Computed values

LAK predicts that W_Cr in MoCr₂ (Fd3̄m) (sublattice concentration 1/16) has a density of states within about 0.4 eV of the Fermi level of 1.125 states/eV per atom.
BEEF-vdW predicts that PtNiAl3 (P3m1) has a density of states within about 0.4 eV of the Fermi level of 0.241 states/eV per atom.